Computed values

formula & space group & functional & result \\
\hline
TlAsO$_{2}$ & Cc, No. 9 & r²SCAN+rVV10 & volume of the conventional unit cell 293.1 Å³; number of formula units Z 4 \\
Hf$_{3}$MnIr$_{2}$ & Cmmm, No. 65 & r2SCAN meta-GGA & volume of the conventional unit cell (12 atoms) 201.2 Å³ \\
rutile RuO$_{2}$ & - & r2SCAN meta-GGA & volume of the conventional unit cell (6 atoms) 62.56 Å³; volume per atom 10.43 Å³ \\
ordered Mg$_{0.2}$Zn$_{0.8}$S$_{0.6}$Te$_{0.4}$ & I-4m2, No. 119 & vdW-DF3-opt1 & volume of the conventional unit cell (20 atoms) 467.6 Å³ \\